Calculated properties

[r2SCAN+rVV10] La2CoCuSb4 in P-4m2 (remark: another spin order may be lower): magnetic moment = 1.89 μB per formula unit
[optB86b-vdW] laitakarite (Bi4Se3) in R-3m: magnetic moment = 0.00 μB per formula unit